Computed values

At the r2SCAN level, trigonal Tl3MgCd2F9 (P-3m1) shows an electric field gradient (EFG) Vzz at magnesium nuclei of 0.082 ×10²¹ V/m², a η of the EFG at Mg of 0.00, an abs(CQ) for Mg of 0.395 MHz, a highest-frequency Mg NQR line of 0.118 MHz, an electric field gradient (EFG) Vzz at cadmium nuclei of -0.24 ×10²¹ V/m² and a η of the EFG at Cd of 0.00. According to r2SCAN, hexagonal Zr5Sn3Si (P63/mcm) has an electric field gradient (EFG) Vzz at tin nuclei of -11.6 ×10²¹ V/m², a η of the EFG at Sn of 0.65, an electric field gradient (EFG) Vzz at silicon nuclei of 3.90 ×10²¹ V/m² and a η of the EFG at Si of 0.00. At the r2SCAN level, tetragonal Hf5TaRh4 (P4/mmm) shows an electric field gradient (EFG) Vzz at tantalum nuclei of 29.6 ×10²¹ V/m², a η of the EFG at Ta of 0.00, an abs(CQ) for Ta of 2268 MHz and a highest-frequency Ta NQR line of 486 MHz. According to r²SCAN+U, orthorhombic Li2CrO2 (Immm) has an electric field gradient (EFG) Vzz at lithium nuclei of -0.159 ×10²¹ V/m², a η of the EFG at Li of 0.40, an abs(CQ) for Li of 0.153 MHz, a highest-frequency Li NQR line of 0.079 MHz, an electric field gradient (EFG) Vzz at chromium nuclei of 8.55 ×10²¹ V/m² and a η of the EFG at Cr of 0.04. According to r²SCAN+U, orthorhombic Sr6Ti3MoO14 (Pmm2) has an electric field gradient (EFG) Vzz at molybdenum nuclei of -6.56 ×10²¹ V/m², a η of the EFG at Mo of 0.40, an abs(CQ) for Mo of 3.49 MHz and a highest-frequency Mo NQR line of 1.02 MHz. According to r2SCAN, hexagonal Sc2Fe3Cu (P63/mmc) has an electric field gradient (EFG) Vzz at scandium nuclei of -1.45 ×10²¹ V/m², a η of the EFG at Sc of 0.00, an abs(CQ) for Sc of 7.70 MHz, a highest-frequency Sc NQR line of 1.65 MHz, an electric field gradient (EFG) Vzz at iron nuclei of -4.77 ×10²¹ V/m² and a η of the EFG at Fe of 0.34. According to r2SCAN, monoclinic Na3Sc2InS6 (C2/m) has an electric field gradient (EFG) Vzz at scandium nuclei of 0.23 ×10²¹ V/m², a η of the EFG at Sc of 0.10, an abs(CQ) for Sc of 1.22 MHz, a highest-frequency Sc NQR line of 0.261 MHz, an electric field gradient (EFG) Vzz at indium nuclei of 0.34 ×10²¹ V/m² and a η of the EFG at In of 0.18. According to r2SCAN, tetragonal Al4C2SeS (I-4) has an electric field gradient (EFG) Vzz at sulfur nuclei of -3.16 ×10²¹ V/m², a η of the EFG at S of 0.00, an abs(CQ) for S of 5.31 MHz and a highest-frequency S NQR line of 2.66 MHz. At the r²SCAN+rVV10 level, monoclinic CaCuSbTe3 (P21/m) shows an electric field gradient (EFG) Vzz at calcium nuclei of 0.82 ×10²¹ V/m², a η of the EFG at Ca of 0.15, an abs(CQ) for Ca of 0.806 MHz, a highest-frequency Ca NQR line of 0.172 MHz, an electric field gradient (EFG) Vzz at copper nuclei of 2.52 ×10²¹ V/m² and a η of the EFG at Cu of 0.24. According to r²SCAN+rVV10, monoclinic C4H12N2O13Si6 (C2/c) has an electric field gradient (EFG) Vzz at nitrogen nuclei of -4.19 ×10²¹ V/m², a η of the EFG at N of 0.69, an abs(CQ) for N of 2.07 MHz and a highest-frequency N NQR line of 1.91 MHz. At the r2SCAN level, Cs3NaBe2H8 (P-3m1) shows an electric field gradient (EFG) Vzz at sodium nuclei of 0.33 ×10²¹ V/m², a η of the EFG at Na of 0.00, an abs(CQ) for Na of 0.838 MHz, a highest-frequency Na NQR line of 0.419 MHz, an electric field gradient (EFG) Vzz at beryllium nuclei of -0.149 ×10²¹ V/m² and a η of the EFG at Be of 0.00. At the r²SCAN+rVV10 level, monoclinic K2In3GaI6 (C2/m) shows an electric field gradient (EFG) Vzz at potassium nuclei of 0.195 ×10²¹ V/m², a η of the EFG at K of 0.79, an abs(CQ) for K of 0.284 MHz, a highest-frequency K NQR line of 0.156 MHz, an electric field gradient (EFG) Vzz at gallium nuclei of -1.11 ×10²¹ V/m² and a η of the EFG at Ga of 0.22. According to r2SCAN, monoclinic Sc2Fe2Ga2C (C2/m) has an electric field gradient (EFG) Vzz at scandium nuclei of 2.19 ×10²¹ V/m², a η of the EFG at Sc of 0.76, an abs(CQ) for Sc of 11.6 MHz, a highest-frequency Sc NQR line of 2.34 MHz, an electric field gradient (EFG) Vzz at iron nuclei of -5.45 ×10²¹ V/m² and a η of the EFG at Fe of 0.15. According to r2SCAN, tetragonal Zr2NbSi2 (P4/mbm) has an electric field gradient (EFG) Vzz at zirconium nuclei of -2.78 ×10²¹ V/m², a η of the EFG at Zr of 0.82, an abs(CQ) for Zr of 11.8 MHz, a highest-frequency Zr NQR line of 3.23 MHz, an electric field gradient (EFG) Vzz at niobium nuclei of 2.89 ×10²¹ V/m² and a η of the EFG at Nb of 0.00. At the r²SCAN+rVV10 level, AgAuI2Cl2 (C2/c) shows an electric field gradient (EFG) Vzz at chlorine nuclei of 24.8 ×10²¹ V/m², a η of the EFG at Cl of 0.35, an abs(CQ) for Cl of 48.9 MHz and a highest-frequency Cl NQR line of 25.0 MHz. At the r²SCAN+U level, trigonal Co2PaO6 (P-31m) shows an electric field gradient (EFG) Vzz at cobalt nuclei of -5.30 ×10²¹ V/m², a η of the EFG at Co of 0.21, an abs(CQ) for Co of 53.8 MHz, a highest-frequency Co NQR line of 11.5 MHz, an electric field gradient (EFG) Vzz at oxygen nuclei of -8.04 ×10²¹ V/m² and a η of the EFG at O of 0.07. At the r2SCAN level, LiPTeO5 (P-1) shows an electric field gradient (EFG) Vzz at lithium nuclei of -0.048 ×10²¹ V/m², a η of the EFG at Li of 0.70, an abs(CQ) for Li of 0.046 MHz, a highest-frequency Li NQR line of 0.025 MHz, an electric field gradient (EFG) Vzz at phosphorus nuclei of -2.93 ×10²¹ V/m² and a η of the EFG at P of 0.41. At the r²SCAN+rVV10 level, tetragonal CsTl2Br2Cl (I4/mmm) shows an electric field gradient (EFG) Vzz at cesium nuclei of 3.91 ×10²¹ V/m², a η of the EFG at Cs of 0.00, an abs(CQ) for Cs of 0.325 MHz, a highest-frequency Cs NQR line of 0.070 MHz, an electric field gradient (EFG) Vzz at thallium nuclei of -2.18 ×10²¹ V/m² and a η of the EFG at Tl of 0.00. According to r²SCAN+rVV10, RbKCaCl4 (I4mm) has an electric field gradient (EFG) Vzz at rubidium nuclei of -2.71 ×10²¹ V/m², a η of the EFG at Rb of 0.00, an abs(CQ) for Rb of 8.74 MHz, a highest-frequency Rb NQR line of 4.37 MHz, an electric field gradient (EFG) Vzz at potassium nuclei of -1.06 ×10²¹ V/m² and a η of the EFG at K of 0.00. According to r2SCAN, rhombohedral Ba4MgRe2O12 (R3m) has an electric field gradient (EFG) Vzz at magnesium nuclei of 0.12 ×10²¹ V/m², a η of the EFG at Mg of 0.00, an abs(CQ) for Mg of 0.575 MHz and a highest-frequency Mg NQR line of 0.173 MHz. According to r2SCAN, monoclinic LaYAc2O6 (P21/c) has an electric field gradient (EFG) Vzz at lanthanum nuclei of 8.07 ×10²¹ V/m², a η of the EFG at La of 0.37, an abs(CQ) for La of 40.2 MHz, a highest-frequency La NQR line of 8.50 MHz, an electric field gradient (EFG) Vzz at yttrium nuclei of -3.70 ×10²¹ V/m² and a η of the EFG at Y of 0.94. At the r2SCAN level, orthorhombic MoCrNiRh (Pmmm) shows an electric field gradient (EFG) Vzz at molybdenum nuclei of -1.23 ×10²¹ V/m², a η of the EFG at Mo of 0.31, an abs(CQ) for Mo of 0.653 MHz, a highest-frequency Mo NQR line of 0.192 MHz, an electric field gradient (EFG) Vzz at chromium nuclei of -1.35 ×10²¹ V/m² and a η of the EFG at Cr of 0.57. At the r2SCAN level, tetragonal Y2HfPt2 (P4/mbm) shows an electric field gradient (EFG) Vzz at yttrium nuclei of -7.07 ×10²¹ V/m², a η of the EFG at Y of 0.45 and a η of the EFG at Hf of 0.00. At the r2SCAN level, rhombohedral YNi4P2 (R-3m) shows an electric field gradient (EFG) Vzz at yttrium nuclei of -2.52 ×10²¹ V/m², a η of the EFG at Y of 0.00, an electric field gradient (EFG) Vzz at phosphorus nuclei of -1.96 ×10²¹ V/m² and a η of the EFG at P of 0.00. At the r2SCAN level, cubic PbOsO3 (Fd-3m) shows an electric field gradient (EFG) Vzz at lead nuclei of -37.5 ×10²¹ V/m², a η of the EFG at Pb of 0.07, an electric field gradient (EFG) Vzz at oxygen nuclei of 6.07 ×10²¹ V/m², a η of the EFG at O of 0.58, an abs(CQ) for O of 3.76 MHz and a highest-frequency O NQR line of 1.07 MHz. According to r2SCAN, Y2Zn2Se (R-3m) has an electric field gradient (EFG) Vzz at yttrium nuclei of -0.73 ×10²¹ V/m², a η of the EFG at Y of 0.00, an electric field gradient (EFG) Vzz at zinc nuclei of 0.39 ×10²¹ V/m², a η of the EFG at Zn of 0.00, an abs(CQ) for Zn of 1.15 MHz and a highest-frequency Zn NQR line of 0.346 MHz. At the r²SCAN+U level, tetragonal CsTl2Cu2F7 (I4/mmm) shows an electric field gradient (EFG) Vzz at copper nuclei of 28.5 ×10²¹ V/m², a η of the EFG at Cu of 0.00, an abs(CQ) for Cu of 152 MHz and a highest-frequency Cu NQR line of 75.8 MHz. According to r²SCAN+rVV10, hexagonal WMoTe2S2 (P-6m2) has an electric field gradient (EFG) Vzz at tellurium nuclei of -19.6 ×10²¹ V/m², a η of the EFG at Te of 0.00, an electric field gradient (EFG) Vzz at sulfur nuclei of -6.01 ×10²¹ V/m², a η of the EFG at S of 0.00, an abs(CQ) for S of 10.1 MHz and a highest-frequency S NQR line of 5.04 MHz. According to r2SCAN, trigonal Hf10Ga6C (P-31m) has an electric field gradient (EFG) Vzz at gallium nuclei of 6.10 ×10²¹ V/m², a η of the EFG at Ga of 0.05, an abs(CQ) for Ga of 25.2 MHz, a highest-frequency Ga NQR line of 12.6 MHz, an electric field gradient (EFG) Vzz at carbon nuclei of -0.25 ×10²¹ V/m² and a η of the EFG at C of 0.00. At the r²SCAN+U level, Cu2NiF8 (P21/c) shows an electric field gradient (EFG) Vzz at copper nuclei of -25.5 ×10²¹ V/m², a η of the EFG at Cu of 0.05, an abs(CQ) for Cu of 136 MHz, a highest-frequency Cu NQR line of 67.9 MHz, an electric field gradient (EFG) Vzz at nickel nuclei of -2.48 ×10²¹ V/m² and a η of the EFG at Ni of 0.21. According to r²SCAN+rVV10, orthorhombic Ca3AgP (Pnma) has an electric field gradient (EFG) Vzz at silver nuclei of 7.15 ×10²¹ V/m², a η of the EFG at Ag of 0.48, an electric field gradient (EFG) Vzz at phosphorus nuclei of -1.18 ×10²¹ V/m² and a η of the EFG at P of 0.73. According to r2SCAN, monoclinic Y(CH3ON)2(HCO2)3 (C2) has an electric field gradient (EFG) Vzz at nitrogen nuclei of -5.33 ×10²¹ V/m², a η of the EFG at N of 0.25, an abs(CQ) for N of 2.63 MHz, a highest-frequency N NQR line of 2.14 MHz, an electric field gradient (EFG) Vzz at yttrium nuclei of 2.48 ×10²¹ V/m² and a η of the EFG at Y of 0.74.